Calculated properties

r2SCAN run on SnCuPdNi (#119) finished: hyperbolic bandwidth = 0.00 eV, average interband ε₂ between 800 and 2500 nm = 17
r2SCAN run on vaesite (NiS₂) finished: magnetic moment = 0.0 μB/atom
r2SCAN+rVV10 run on C₁₃H₁₈N₂O₄S (#2) finished: E_hull = 219 meV/atom, cohesive energy Ec = 4.62 eV atom⁻¹, crystallographic density Dx = 1.48 g/cm³
PET-OMat-S (machine-learned potential) run on PtFeAs₆ (#12) finished: B0 = 116 GPa
AM05 run on Ga₂In₄Sb₃As₃ (#156) finished: formation energy from the elements = -0.1 eV atom⁻¹
r2SCAN+rVV10 run on BeBa₂As₂ (#72) finished: EFG Vzz (Ba) = -5.24 ×10²¹ V/m², EFG asymmetry parameter η at the Ba site = 0.58, absolute value of eQV_zz/h at the barium nucleus = 29.9 MHz, Ba NQR frequency ν_NQR (highest line) = 15.8 MHz, EFG Vzz (Be) = 0.018 ×10²¹ V/m², EFG asymmetry parameter η at the Be site = 0.31
r2SCAN with HSE06 band edges run on V₄Bi₆CaO₂₀ (#2), Li atom occupying a Ca lattice site (Li_Ca) (remark: further charges may be stable) finished: (+/-) CTL above the VBM = 0.48 eV, (+/-) CTL below the CBM = 3.50 eV
HSE06 + spin-orbit coupling run on Ag2Hf(PO4)2 (P-3), holes (remark: The holes are so heavy that they may hop rather than move in bands, which the calculation assumes) finished: thermopower at 900 K for a doping level of 1e+18 cm⁻³ = 859 μV/K, thermopower at 900 K for a doping level of 1e+19 cm⁻³ = 660 μV/K, thermopower at 900 K for a doping level of 1e+20 cm⁻³ = 462 μV/K, thermopower at 900 K for a doping level of 1e+21 cm⁻³ = 262 μV/K
HSE06+D3 run on Bi₁₅Po₂O₁₆Cl₁₅ (#8) finished: theoretical Eg (with SOC) = 1.35 eV, crystallographic density Dx = 8.11 g/cm³, E_hull (compound itself excluded from the hull) = 34 meV/atom
HSE06 run on NaInTe₂O₆ (#61) finished: theoretical minimum direct band gap = 4.34 eV, theoretical Eg (with SOC) = 4.29 eV, theoretical lowest direct bandgap including spin-orbit interaction = 4.29 eV
r2SCAN+rVV10 run on NiAl (110)/NbC (110) (rock salt type) stack finished: ideal work of separation = 3.44 J/m², Wad (capped at 2γ_metal) = 3.44 J/m², interface spacing = 2.06 Å
r2SCAN run on AcCe₂LaN₄ (#10) finished: avg. Bader charge (La) = 1.68 e, avg. Bader charge (Ce) = 1.86 e, avg. Bader charge (Ac) = 1.78 e, avg. Bader charge (N) = -1.80 e
r2SCAN run on CrV₃Nb₂ (#166) finished: formation energy from the elements = -0.1 eV atom⁻¹
HSE06 run on USrLi₂Cl₈ (#65) finished: maximum absolute site-projected moment within U spheres = 1.86 μB
r2SCAN run on FeB-type HfB finished: γ (most stable face and termination, B-rich limit) = 2.03 J/m², Φ (lowest-energy face, lowest-energy termination, B-rich limit) = 3.78 eV
PET-OMAD-S (machine-learned potential) run on LuBS₃ (#12) (remark: without LO-TO splitting) finished: highest optical phonon frequency at Γ = 684 cm⁻¹
r2SCAN shifted to the HSE06 gap run on GaPdNaO₄ (#74) finished: n(0) = 2.24, high-frequency relative permittivity = 5.03, RI at 589 nm = 2.37, double refraction at long wavelengths = 0.273, 589 nm birefringence = 0.328, νd = 13
r2SCAN run on Ba2PdAu (Fm-3m) finished: free-carrier plasma frequency = 4.46 eV, rms electron group velocity at EF = 6.88 ×10⁵ m/s, figure of merit ρ0λ = 17.8 ×10⁻¹⁶ Ω m²
r2SCAN+rVV10 run on YRbGeSe₃ (#11) finished: conduction-band density-of-states effective mass = 1.2 m_e, effective conduction band density of states (300 K) = 3.4e+19 cm⁻³, energy difference between the first and second conduction bands = 0.82 eV, hole effective mass mp* = 0.93 m_e, valence-band density-of-states effective mass = 3.6 m_e, effective density of states in the valence band at room temperature = 1.7e+20 cm⁻³
r2SCAN+U run on SrV2F6 (P-31m) finished: B0 = 71 GPa
r2SCAN run on Ba3MgPtO6 (R-3c), at 600 K finished: intragranular κ_lat along the a axis (grain size 100 nm) = 1.8 W/m·K, lattice contribution to the thermal conductivity along b within one grain of size 100 nm = 1.8 W/m·K, lattice contribution to the thermal conductivity along c within one grain of size 100 nm = 2.9 W/m·K
r2SCAN run on Ga₂Ir₃Y (#191) finished: DOS at EF with SOC = 0.57 per eV per atom
r2SCAN run on Ni₂Y₆Te (#71) finished: theoretical Eg (with SOC) = 0.00 eV
r2SCAN+rVV10 run on MnFr₃H₅ (#140) finished: E_hull = 0.0 meV/atom, crystallographic density Dx = 5.50 g/cm³, SOC-corrected formation energy = -0.236 eV atom⁻¹